[PET-OMat-S (machine-learned potential)] CdHg2Te3 (Imm2, orthorhombic): unit cell volume = 441.9 Å³, number of atoms in the cell = 12